* rhombohedral Sb2TeSe2 in R3m: r²SCAN+rVV10 average Bader volume of Sb 23.5 Å3, average Bader volume of Te 37.7 Å3, average Bader volume of Se 30.2 Å3
* monoclinic NbMnPd4 in C2/m: r2SCAN ρλ along the worst axis 23.7 ×10⁻¹⁶ Ω m²
* monoclinic CuZn2Ta2O8 in C2/c: r²SCAN+U site-averaged Cu spin moment (incl. induced contributions) 1 μ_B
* orthorhombic SiC in Pnnm, external pressure of 9 GPa: r2SCAN softest optical mode frequency at q = 0 (negative if unstable) 196.5 1/cm
* cubic NbWFe4 in F-43m: r2SCAN calculated band gap with SOC 0.00 eV
* ScInSnF6 in P3m1: r²SCAN+rVV10 11 component of the elastic stiffness tensor in Voigt notation 59.0 GPa, 12 component of the elastic stiffness tensor in Voigt notation 31.6 GPa, 13 component of the elastic stiffness tensor in Voigt notation 11.2 GPa, 33 component of the elastic stiffness tensor in Voigt notation 17.9 GPa, 44 component of the elastic stiffness tensor in Voigt notation 15.0 GPa, 14 component of the elastic stiffness tensor in Voigt notation 2.9 GPa
* tetragonal Ba5PbP2 in I4/mcm: r²SCAN+rVV10 5p-projected electron count per Ba site in the occupied bands 6.0, band center ε_5p − E_VBM of occupied Ba states -14.01 eV, 6s-projected electron count per Pb site in the occupied bands 1.8, band center ε_6s − E_VBM of occupied Pb states -7.54 eV, 6p-projected electron count per Pb site in the occupied bands 4.3, band center ε_6p − E_VBM of occupied Pb states -0.67 eV
* cubic Ni2BeSi in Fm-3m: r2SCAN calculated density 6.55 g/cm3, decomposition energy (negative if stable) -26 meV atom⁻¹, cohesive energy 4.96 eV atom⁻¹, total density of states (TDOS) at EF 0.39 per eV per atom
* monoclinic AlTaO4 in C2/m: r2SCAN energy separation ΔE to the next valence band 0.08 eV
* interface of GaAs0.6875P0.3125 with GaAs, pseudomorphic on GaAs(110): HSE06+SOC CBO (GaAs − GaAs0.6875P0.3125) -0.101 eV, VBO (GaAs0.6875P0.3125 − GaAs) -0.099 eV, calculated band gap Eg of GaAs0.6875P0.3125 1.505 eV, calculated band gap Eg of GaAs 1.304 eV
* VGa3 in I4/mmm: r2SCAN bulk elastic modulus 131 GPa
* orthorhombic SrCaMgP2 in Cmc21, CB electrons: r²SCAN+SOC largest ratio of power factor to scattering time at 300 K 4.0 ×10¹⁰ W/(m K² s), largest ratio of power factor to scattering time at 600 K 12 ×10¹⁰ W/(m K² s), largest ratio of power factor to scattering time at 900 K 24 ×10¹⁰ W/(m K² s)
* orthorhombic Li2MgBr4 in Cmmm, +1.6% uniaxial deformation along [010]: GLLB-SC calculated band gap 7.9 eV
* triclinic C6H6FeN3O2S in P-1: r²SCAN+rVV10 energy separation ΔE to the next valence band 0.12 eV
* (0001) trigonal Sr9Sn3O2 surface in P-3m1, Sr3Sn termination above O, Sr3Sn and O, from the bulk band edges: r2SCAN surface IP 3.3 eV
* monoclinic Ba2NpNbO6 in C2/m: r²SCAN+U principal EFG component Vzz at the Ba site -4.74 ×10²¹ V/m², asymmetry parameter of the electric field gradient at Ba 0.89, absolute value of the nuclear quadrupole coupling constant of barium 27.1 MHz, position of the highest-frequency peak in the barium NQR spectrum 15.2 MHz, principal EFG component Vzz at the Nb site 0.99 ×10²¹ V/m², asymmetry parameter of the electric field gradient at Nb 0.93